First-principles data

Formula, Symmetry, System, Theory, Result
Ca3RuN3, P63/m, -, r²SCAN, Ca-3d N(EF) per eV per Ca atom 0.14; Ru-4d N(EF) per eV per Ru atom 0.46; N-2p N(EF) per eV per N atom 0.12
Hf2ZrTe5Se, Cm, -, HSE06+D3(BJ), formation energy -1.1 eV per atom
CaYPt2P2, P-3m1, -, r²SCAN, shear modulus 48.4 GPa; Young's modulus 127 GPa; Poisson's coefficient ν 0.32; calculated density 8.26 g cm⁻³; bulk modulus under hydrostatic loading 106 GPa; A^U 0.52
AgMg2AlS4, I-42m, holes, HSE06 + SOC, "S (900 K, doping 1e+18 cm⁻³) 816 μV/K; S (900 K, doping 1e+19 cm⁻³) 618 μV/K; S (900 K, doping 1e+20 cm⁻³) 420 μV/K; S (900 K, doping 1e+21 cm⁻³) 223 μV/K"